## PdNi3O6 (#146), temp. 300 K
r2SCAN+U results
frequency ω at which the normalized cumulative κL of 100 nm grains reaches 50%: 117 1/cm
frequency ω at which the normalized cumulative κL of 100 nm grains reaches 90%: 212 1/cm

## IrMn3 (#123)
r2SCAN results
E_form: -0.4 eV per atom

## Mo4SeTe7 (#6)
r2SCAN+rVV10 results
atomic volume: 25 Å^3/atom

## In6PdRh5 (#65)
r2SCAN results
remark: elastically unstable
elastic constant C44: 78.5 GPa
elastic constant C55: 79.3 GPa
elastic constant C66: -28.6 GPa

## InMgYS4 (#74), N at the S position (N_S), Wyckoff site 8i, x = 0.24, y = 0.25, z = 0.01
HSE06 results
remark: further charges may be stable
charge-state transition level (+3/−1) referenced to the VBM: 0.70 eV
charge-state transition level (+3/−1) under the CBM: 1.02 eV

## Ti4AlN3 (#194), holes
r2SCAN with spin–orbit coupling results
remark: The undoped crystal's own electrons and holes change the coefficient by 10 μV/K or more up to 10²¹ per cm³ at 300 K, up to 10²¹ at 600 K and up to 10²¹ at 900 K, and the second set's often at heavier doping and lower temperature too. Those values, of which some even have their sign reversed, hang on the overlap, and on giving electrons and holes the same relaxation time. r2SCAN can close a real gap. HSE06 gives these bands no gap
thermopower S with 1e+21 carriers/cm³ at 300 K: 11 μV K⁻¹

## Sn(100)/rutile-type ZnF2(100) interface
r2SCAN+rVV10 with HSE06 band edges results
n-SBH: 0.35 eV

## Cu7KP16 (#1)
r2SCAN results
computed bandgap: 0.7 eV

## MgCaSi2 (#62)
r2SCAN results
real permittivity ε′ at 633 nm: 8.2
imaginary part of the dielectric constant at a wavelength of 633 nm: 12

## C14H18Cl2N2PdS2 (#14)
r2SCAN+rVV10 results
Vzz at the N nucleus: -3.26 ×10²¹ V/m²
electric field gradient asymmetry η at the nitrogen nucleus: 0.90
magnitude of CQ(N): 1.61 MHz
highest ν_NQR(N): 1.57 MHz
Vzz at the S nucleus: -23.6 ×10²¹ V/m²
electric field gradient asymmetry η at the sulfur nucleus: 0.76

## Y2In (P63/mmc)
r2SCAN results
Vzz at the In nucleus: 2.43 ×10²¹ V/m²
electric field gradient asymmetry η at the indium nucleus: 0.00
magnitude of CQ(In): 45.4 MHz
highest ν_NQR(In): 7.56 MHz

## magnesium tantalate (#60), electron carriers
HSE06 with spin–orbit coupling results
thermopower S with 1e+18 carriers/cm³ at 300 K: -689 μV K⁻¹
thermopower S with 1e+19 carriers/cm³ at 300 K: -491 μV K⁻¹
thermopower S with 1e+20 carriers/cm³ at 300 K: -297 μV K⁻¹
thermopower S with 1e+21 carriers/cm³ at 300 K: -124 μV K⁻¹

## RbBr(100) (Fm-3m) on top of MoO3(100) (Pnma)
r2SCAN+rVV10 results
separation work: 0.151 J/m²
shortest interfacial contact distance: 3.01 Å
interfacial dipole shift: -0.576 eV

## Pd5MgSe (#123)
r2SCAN results
Pd 4d contribution to N(EF) in states per eV per Pd atom: 0.29
Se 4p contribution to N(EF) in states per eV per Se atom: 0.51

## Zn3Ag9Ca2 (#21)
r2SCAN results
unscreened plasma frequency: 5.17 eV
vF,rms: 7.42 ×10⁵ m/s
electrical resistivity times electron MFP: 15.1 ×10⁻¹⁶ Ω m²
smallest principal plasma frequency: 4.99 eV
maximum Drude plasma frequency: 5.41 eV
resistivity–mean free path product along the best axis: 14.0 ×10⁻¹⁶ Ω m²

## MnLi2Cl6 (#14)
r2SCAN+U results
electron effective mass m* along a direction tilted 11° from the reciprocal axis a*: 5.5 m_0
electron m* (∥ b): 7.4 m_0
me* at 11° from c: 9.9 m_0

## Ag3Cu3P2S8 (P1), (011) surface, ending in Ag over S and CuS
r2SCAN results
surface energy γ̄ (mean of top and bottom surfaces): 0.22 J/m²
azimuthally averaged mean surface stress (tensile > 0): -0.4 N/m

## Sn4Ni8CaSr (#97)
SevenNet-0 (machine-learned potential) results
E_form: -0.3 eV per atom

## GaCuBrCl3 (#1)
HSE06 results
computed minimum direct band gap: 3.73 eV
computed energy gap including spin-orbit interaction: 3.69 eV

## cubic CsMgPO4·6H2O
r2SCAN results
average net Bader charge per Cs atom: 0.92 e
average net Bader charge per Mg atom: 1.79 e
average net Bader charge per H atom: 0.65 e
average net Bader charge per P atom: 3.86 e
average net Bader charge per O atom: -1.43 e

## Hf2ZnCaN4 (#63)
r2SCAN results
shear elastic modulus: 111 GPa
E-modulus: 273 GPa
Poisson coefficient: 0.23
D_calc: 8.61 g/cc
bulk modulus of elasticity: 171 GPa
Ranganathan–Ostoja-Starzewski anisotropy index: 0.29

## CoAuAl2 (P4/mmm)
r2SCAN results
magnitude of CQ(Al): 0.657 MHz
highest ν_NQR(Al): 0.197 MHz

## MgCa5Se6 (#12)
r2SCAN with spin–orbit coupling results
r2SCAN Eg w/ SOC: 2.47 eV

## Be17Mo2 (#194)
r2SCAN results
bulk modulus K: 150 GPa

## alpha-quartz-type gallium arsenate, Cl at the O position (Cl_O), 6c lattice site at (0.1, 0.7, 0.79) in reduced coordinates
HSE06 results
charge-state transition level (+1/−1) referenced to the VBM: 4.15 eV
charge-state transition level (+1/−1) under the CBM: 1.26 eV

## GaNiCuF6 (#163)
r2SCAN+U results
magnitude of CQ(Ni): 1.48 MHz
highest ν_NQR(Ni): 0.740 MHz
Vzz at the Ga nucleus: 1.72 ×10²¹ V/m²
electric field gradient asymmetry η at the gallium nucleus: 0.00
magnitude of CQ(Ga): 7.10 MHz
highest ν_NQR(Ga): 3.55 MHz

## ScNiSi on InGaAs2(001)
r2SCAN with HSE06 band edges results
remark: this method failed its lab check
n-SBH: -0.19 eV
p-SBH: 0.71 eV

## Sr3AuGa (C2/m)
r2SCAN results
(ρλ)_max (worst transport axis): 38.6 ×10⁻¹⁶ Ω m²
current spin polarization: -2 %

## Sn3AgSe6 (#146)
r2SCAN+rVV10 results
shear elastic modulus: 18.3 GPa
E-modulus: 48.8 GPa
Poisson coefficient: 0.34
D_calc: 6.04 g/cc
bulk modulus of elasticity: 47.1 GPa
Ranganathan–Ostoja-Starzewski anisotropy index: 0.66

## CoMgAs (#62)
r2SCAN results
per-atom electron population of the occupied Co(3d) states: 8.0
centre of gravity of the occupied Co 3d states with respect to the Fermi energy: -1.91 eV
per-atom electron population of the occupied As(4s) states: 1.7
centre of gravity of the occupied As 4s states with respect to the Fermi energy: -12.36 eV
per-atom electron population of the occupied As(4p) states: 4.3
centre of gravity of the occupied As 4p states with respect to the Fermi energy: -4.64 eV

## ScGeSbO6 (P42nm), at 300 K
r2SCAN results
intragranular κ_lat along the a axis (grain size 100 nm): 11 W/m-K
b-axis κph within one 100 nm crystallite: 11 W/m-K
grain-interior phonon thermal conductivity parallel to c at 100 nm grain size: 11 W/m-K

## Sc4Al2CN (P-3m1)
r2SCAN results
ρph(300 K) in the ab plane: 57.98 μΩ-cm
phonon-limited resistivity along the c axis at 300 K: 2088 μΩ-cm
dimensionless electron–phonon coupling λel-ph: 1.032
mean free path of electrons at 300 K: 2.118 nm